{"compound": "zirconium bromide ZrBr4", "space_group": "P2/c", "method": "derived from perturbation theory for the dielectric response (r²SCAN)", "greatest of the three principal refractive indices": 2.04, "largest principal value of Z*(Zr) [e]": 5.01}
{"compound": "potassium palladium telluride K2PdTe", "space_group": "Cmcm", "method": "derived from perturbation theory for the dielectric response (r²SCAN)", "greatest of the three principal refractive indices": 2.91, "average Pd BEC [e]": -0.61}